DFT results

- triclinic V6(PO4)4(OH)3F in P1, no. 1, element: V: PBEsol+U+V (U and V by linear response) fundamental gap from Hubbard-corrected PBEsol (PBEsol+U+V) 3.51 eV